Computed values

r²SCAN run on orthorhombic La2Ni9Al16 (No. 71) finished: mean Bader basin volume V_Bader of La = 21.1 Å³, mean Bader basin volume V_Bader of Ni = 24.1 Å³, mean Bader basin volume V_Bader of Al = 8.9 Å³
r²SCAN+rVV10 run on rhombohedral La2CoNi (No. 160) finished: mean Bader basin volume V_Bader of La = 32.8 Å³, mean Bader basin volume V_Bader of Co = 18.7 Å³, mean Bader basin volume V_Bader of Ni = 17.9 Å³
r²SCAN run on hexagonal Hf6ZnIn2 (No. 189) finished: mean Bader basin volume V_Bader of Hf = 19.3 Å³, mean Bader basin volume V_Bader of Zn = 21.2 Å³, mean Bader basin volume V_Bader of In = 27.0 Å³
r²SCAN run on hexagonal Mn3InSb5 (No. 191) finished: mean Bader basin volume V_Bader of Mn = 12.5 Å³, mean Bader basin volume V_Bader of In = 31.1 Å³, mean Bader basin volume V_Bader of Sb = 30.3 Å³
r²SCAN+rVV10 run on monoclinic MnZrSe4 (No. 12) finished: mean Bader basin volume V_Bader of Mn = 10.6 Å³, mean Bader basin volume V_Bader of Zr = 13.1 Å³, mean Bader basin volume V_Bader of Se = 29.3 Å³
r²SCAN run on tetragonal Zr4CoCu (No. 124) finished: mean Bader basin volume V_Bader of Zr = 18.6 Å³, mean Bader basin volume V_Bader of Co = 18.7 Å³, mean Bader basin volume V_Bader of Cu = 19.2 Å³
r²SCAN run on Li7Sn3 (P21/m) finished: mean Bader basin volume V_Bader of Li = 4.0 Å³, mean Bader basin volume V_Bader of Sn = 51.3 Å³
r²SCAN run on BaIrO3 (P63/mmc) finished: mean Bader basin volume V_Bader of Ba = 23.3 Å³, mean Bader basin volume V_Bader of Ir = 11.8 Å³, mean Bader basin volume V_Bader of O = 12.7 Å³
r²SCAN run on tetragonal K5In3F14 (No. 128) finished: mean Bader basin volume V_Bader of K = 20.1 Å³, mean Bader basin volume V_Bader of In = 11.2 Å³, mean Bader basin volume V_Bader of F = 16.9 Å³
r²SCAN run on α-B (No. 166) finished: mean Bader basin volume V_Bader of B = 7.2 Å³
r²SCAN run on BaAu3Sn (I4mm) finished: mean Bader basin volume V_Bader of Ba = 26.6 Å³, mean Bader basin volume V_Bader of Au = 26.4 Å³, mean Bader basin volume V_Bader of Sn = 22.4 Å³
r²SCAN+rVV10 run on monoclinic Ni2VTeSe2 (No. 11) finished: mean Bader basin volume V_Bader of Ni = 12.1 Å³, mean Bader basin volume V_Bader of V = 10.2 Å³, mean Bader basin volume V_Bader of Te = 29.5 Å³, mean Bader basin volume V_Bader of Se = 28.5 Å³
r²SCAN run on Mn2Pt9Zn (P4/mmm) finished: mean Bader basin volume V_Bader of Mn = 9.5 Å³, mean Bader basin volume V_Bader of Pt = 16.6 Å³, mean Bader basin volume V_Bader of Zn = 9.8 Å³
r²SCAN run on cubic CaPdSi (No. 198) finished: mean Bader basin volume V_Bader of Ca = 14.8 Å³, mean Bader basin volume V_Bader of Pd = 28.5 Å³, mean Bader basin volume V_Bader of Si = 20.7 Å³
r²SCAN+U run on Na4Fe2(PO4)3 (R-3c) finished: mean Bader basin volume V_Bader of Na = 8.6 Å³, mean Bader basin volume V_Bader of Fe = 8.5 Å³, mean Bader basin volume V_Bader of P = 2.8 Å³, mean Bader basin volume V_Bader of O = 15.4 Å³
r²SCAN+U run on BiFe2InO6 (R3) finished: mean Bader basin volume V_Bader of Bi = 16.8 Å³, mean Bader basin volume V_Bader of Fe = 7.7 Å³, mean Bader basin volume V_Bader of In = 12.4 Å³, mean Bader basin volume V_Bader of O = 12.4 Å³
r²SCAN+rVV10 run on chalcopyrite AgInTe2 finished: mean Bader basin volume V_Bader of Ag = 25.5 Å³, mean Bader basin volume V_Bader of In = 24.8 Å³, mean Bader basin volume V_Bader of Te = 41.8 Å³
r²SCAN run on tetragonal WMo4Si3 (No. 140) finished: mean Bader basin volume V_Bader of W = 15.0 Å³, mean Bader basin volume V_Bader of Mo = 14.5 Å³, mean Bader basin volume V_Bader of Si = 13.7 Å³
r²SCAN run on ScNb3Ru4 (Pmmm) finished: mean Bader basin volume V_Bader of Sc = 9.6 Å³, mean Bader basin volume V_Bader of Nb = 13.4 Å³, mean Bader basin volume V_Bader of Ru = 19.3 Å³
r²SCAN run on monoclinic RbNpO4 (No. 14) finished: mean Bader basin volume V_Bader of Rb = 26.4 Å³, mean Bader basin volume V_Bader of Np = 13.8 Å³, mean Bader basin volume V_Bader of O = 16.1 Å³
r²SCAN+rVV10 run on monoclinic Sr2SiSe2S2 (No. 11) finished: mean Bader basin volume V_Bader of Sr = 19.1 Å³, mean Bader basin volume V_Bader of Si = 6.5 Å³, mean Bader basin volume V_Bader of Se = 37.4 Å³, mean Bader basin volume V_Bader of S = 29.7 Å³
r²SCAN run on hexagonal ScZrSnC (No. 186) finished: mean Bader basin volume V_Bader of Sc = 11.0 Å³, mean Bader basin volume V_Bader of Zr = 14.1 Å³, mean Bader basin volume V_Bader of Sn = 30.9 Å³, mean Bader basin volume V_Bader of C = 16.5 Å³
r²SCAN run on tetragonal VCr2Co5 (No. 139) finished: mean Bader basin volume V_Bader of V = 9.2 Å³, mean Bader basin volume V_Bader of Cr = 11.1 Å³, mean Bader basin volume V_Bader of Co = 12.2 Å³
r²SCAN+rVV10 run on monoclinic Ag(NH3)I (No. 11) finished: mean Bader basin volume V_Bader of Ag = 21.9 Å³, mean Bader basin volume V_Bader of N = 15.7 Å³, mean Bader basin volume V_Bader of H = 4.0 Å³, mean Bader basin volume V_Bader of I = 42.9 Å³
r²SCAN+U run on orthorhombic Na2Li3FeO4 (No. 58) finished: mean Bader basin volume V_Bader of Na = 8.4 Å³, mean Bader basin volume V_Bader of Li = 2.9 Å³, mean Bader basin volume V_Bader of Fe = 9.8 Å³, mean Bader basin volume V_Bader of O = 17.8 Å³
r²SCAN run on trigonal Y2Rh12Sb7 (No. 147) finished: mean Bader basin volume V_Bader of Y = 15.9 Å³, mean Bader basin volume V_Bader of Rh = 18.4 Å³, mean Bader basin volume V_Bader of Sb = 18.5 Å³
r²SCAN+U run on RbU(SO4)2 (P63/mmc) finished: mean Bader basin volume V_Bader of Rb = 25.5 Å³, mean Bader basin volume V_Bader of U = 19.0 Å³, mean Bader basin volume V_Bader of S = 3.4 Å³, mean Bader basin volume V_Bader of O = 15.1 Å³
r²SCAN+rVV10 run on AgI4 (P1) finished: mean Bader basin volume V_Bader of Ag = 23.5 Å³, mean Bader basin volume V_Bader of I = 42.4 Å³
r²SCAN+rVV10 run on RbHg2RuBr8 (P-1) finished: mean Bader basin volume V_Bader of Rb = 30.2 Å³, mean Bader basin volume V_Bader of Hg = 23.3 Å³, mean Bader basin volume V_Bader of Ru = 14.4 Å³, mean Bader basin volume V_Bader of Br = 34.0 Å³
r²SCAN run on monoclinic Mg5Ag12Al2 (No. 12) finished: mean Bader basin volume V_Bader of Mg = 6.6 Å³, mean Bader basin volume V_Bader of Ag = 23.5 Å³, mean Bader basin volume V_Bader of Al = 12.5 Å³
r²SCAN+rVV10 run on rhombohedral Y7RuBr12 (No. 148) finished: mean Bader basin volume V_Bader of Y = 16.3 Å³, mean Bader basin volume V_Bader of Ru = 37.1 Å³, mean Bader basin volume V_Bader of Br = 37.8 Å³
r²SCAN run on tetragonal Sc5Co2In2Ga (No. 127) finished: mean Bader basin volume V_Bader of Sc = 12.3 Å³, mean Bader basin volume V_Bader of Co = 21.7 Å³, mean Bader basin volume V_Bader of In = 29.9 Å³, mean Bader basin volume V_Bader of Ga = 29.9 Å³